First-principles data

We ran r²SCAN on YbZn₂P₂ (No. 164) and found that its nearest-neighbour Zn–P distance is 2.42 Å and its nearest-neighbour Yb–P distance is 2.88 Å. We ran r²SCAN on Cu₁₄ZnAl (No. 38) and found that its nearest-neighbour spacing d(Cu–Cu) is 2.52 Å, its nearest-neighbour Cu–Zn distance is 2.53 Å and its nearest-neighbour Cu–Al distance is 2.54 Å. When SrCaZnSi₃ (No. 69) is calculated with r²SCAN, the nearest-neighbour Zn–Si distance is 2.34 Å, the nearest-neighbour Sr–Si distance is 3.26 Å and the nearest-neighbour Ca–Si distance is 3.27 Å. When HfFe₆Ge₄Si₂ (No. 191) is calculated with r²SCAN, the nearest-neighbour Fe–Si distance is 2.43 Å, the nearest-neighbour Fe–Ge distance is 2.51 Å, the nearest-neighbour spacing d(Ge–Ge) is 2.57 Å and the nearest-neighbour Hf–Ge distance is 2.72 Å. When Li₂HfAl₉ (No. 123) is calculated with r²SCAN, the nearest-neighbour spacing d(Al–Al) is 2.81 Å, the nearest-neighbour Li–Al distance is 2.82 Å and the nearest-neighbour Hf–Al distance is 2.83 Å. When C₆H₁₅Cl₃N₃Sc (No. 11) is calculated with r²SCAN+rVV10, the nearest-neighbour H–C distance is 1.09 Å, the nearest-neighbour N–C distance is 1.46 Å, the nearest-neighbour N–Sc distance is 2.33 Å and the nearest-neighbour Sc–Cl distance is 2.38 Å. We ran r²SCAN on La₃RhPd (No. 14) and found that its nearest-neighbour La–Rh distance is 2.89 Å and its nearest-neighbour La–Pd distance is 2.95 Å. We ran r²SCAN on Sr₄In₃Ge (No. 25) and found that its nearest-neighbour In–Ge distance is 2.89 Å, its nearest-neighbour spacing d(In–In) is 2.96 Å, its nearest-neighbour Sr–Ge distance is 3.39 Å and its nearest-neighbour Sr–In distance is 3.42 Å. When AgScZrS4 (Imma) is calculated with r²SCAN, the nearest-neighbour Ag–S distance is 2.49 Å, the nearest-neighbour Zr–S distance is 2.56 Å and the nearest-neighbour Sc–S distance is 2.58 Å. We ran r²SCAN on MgMoRh₆ (No. 123) and found that its nearest-neighbour spacing d(Rh–Rh) is 2.66 Å, its nearest-neighbour Mo–Rh distance is 2.68 Å and its nearest-neighbour Mg–Rh distance is 2.72 Å. We ran r²SCAN+U on Ni₅V₂O₈(OH)₄ (No. 12) and found that its nearest-neighbour O–H distance is 0.97 Å, its nearest-neighbour V–O distance is 1.71 Å and its nearest-neighbour Ni–O distance is 1.98 Å. We ran r²SCAN on Rb₃KTl₂H₆ (No. 164) and found that its nearest-neighbour Tl–H distance is 2.03 Å, its nearest-neighbour K–H distance is 2.60 Å and its nearest-neighbour Rb–H distance is 3.13 Å. When YRh₂Ge₂ (No. 139) is calculated with r²SCAN, the nearest-neighbour Rh–Ge distance is 2.44 Å and the nearest-neighbour Y–Ge distance is 3.17 Å. When LaMnO₃ (No. 221) is calculated with r²SCAN+U, the nearest-neighbour Mn–O distance is 1.95 Å and the nearest-neighbour La–O distance is 2.76 Å. We ran r²SCAN+rVV10 on Cs2BeBr4 (Pnma) and found that its nearest-neighbour Be–Br distance is 2.18 Å and its nearest-neighbour Cs–Br distance is 3.54 Å. When Pd6CuAg2 (C2/m) is calculated with r²SCAN, the nearest-neighbour spacing d(Pd–Pd) is 2.67 Å, the nearest-neighbour Pd–Cu distance is 2.68 Å and the nearest-neighbour spacing d(Ag–Ag) is 2.78 Å. We ran r²SCAN on CsCdP3O9 (Pnma) and found that its nearest-neighbour P–O distance is 1.47 Å, its nearest-neighbour Cd–O distance is 2.24 Å and its nearest-neighbour Cs–O distance is 3.13 Å. When NiZn₃ (No. 139) is calculated with r²SCAN, the nearest-neighbour Ni–Zn distance is 2.59 Å and the nearest-neighbour spacing d(Zn–Zn) is 2.60 Å. When NaLiAl₄Si₂O₁₀(OH)₂ (No. 5) is calculated with r²SCAN, the nearest-neighbour H–O distance is 0.96 Å, the nearest-neighbour Si–O distance is 1.62 Å, the nearest-neighbour Al–O distance is 1.74 Å, the nearest-neighbour Li–O distance is 2.07 Å and the nearest-neighbour Na–O distance is 2.44 Å. We ran r²SCAN+rVV10 on BaPt₄Sb₆ (No. 15) and found that its nearest-neighbour Pt–Sb distance is 2.60 Å and its nearest-neighbour Ba–Pt distance is 3.16 Å. We ran r²SCAN on Sr₂Pt₄Zn₃In (No. 115) and found that its nearest-neighbour Pt–Zn distance is 2.52 Å, its nearest-neighbour Pt–In distance is 2.66 Å and its nearest-neighbour Sr–Zn distance is 3.28 Å. When TiCrCo (No. 38) is calculated with r²SCAN, the nearest-neighbour spacing d(Co–Co) is 2.32 Å, the nearest-neighbour spacing d(Cr–Cr) is 2.33 Å, the nearest-neighbour Cr–Co distance is 2.34 Å, the nearest-neighbour Ti–Co distance is 2.74 Å and the nearest-neighbour Ti–Cr distance is 2.76 Å. When ZrMnAl (Imma) is calculated with r²SCAN, the nearest-neighbour Mn–Al distance is 2.63 Å and the nearest-neighbour Zr–Mn distance is 3.05 Å. We ran r²SCAN on Ti₂MoGa (No. 123) and found that its nearest-neighbour Ti–Mo distance is 2.71 Å and its nearest-neighbour Ti–Ga distance is 2.77 Å. We ran r²SCAN on Sc₄In (No. 139) and found that its nearest-neighbour Sc–In distance is 3.09 Å and its nearest-neighbour spacing d(Sc–Sc) is 3.26 Å. When C11H15NO2 (P21) is calculated with r²SCAN+rVV10, the nearest-neighbour H–O distance is 0.98 Å, the nearest-neighbour H–N distance is 1.01 Å, the nearest-neighbour C–H distance is 1.08 Å, the nearest-neighbour spacing d(C–C) is 1.38 Å and the nearest-neighbour C–N distance is 1.38 Å. We ran r²SCAN on La₂Ir₄PdAs₃ (No. 115) and found that its nearest-neighbour Ir–As distance is 2.37 Å, its nearest-neighbour Ir–Pd distance is 2.57 Å and its nearest-neighbour La–Ir distance is 3.19 Å. We ran r²SCAN+rVV10 on K3Ru2Br9 (P63/m) and found that its nearest-neighbour Ru–Br distance is 2.50 Å and its nearest-neighbour K–Br distance is 3.32 Å. When NaUO2(BO3) (Pbcm) is calculated with r²SCAN, the nearest-neighbour B–O distance is 1.36 Å, the nearest-neighbour U–O distance is 1.81 Å and the nearest-neighbour Na–O distance is 2.38 Å. When Y3Co4Ge4 (Immm) is calculated with r²SCAN, the nearest-neighbour spacing d(Co–Co) is 2.38 Å, the nearest-neighbour Co–Ge distance is 2.48 Å and the nearest-neighbour Y–Ge distance is 2.92 Å. When Rb2SrMgBi2 (Pmc21) is calculated with r²SCAN+rVV10, the nearest-neighbour Mg–Bi distance is 3.01 Å, the nearest-neighbour Sr–Bi distance is 3.40 Å and the nearest-neighbour Rb–Bi distance is 3.54 Å. We ran r²SCAN on Y₈CuAl₂ (No. 12) and found that its nearest-neighbour Y–Cu distance is 2.89 Å and its nearest-neighbour Y–Al distance is 3.08 Å.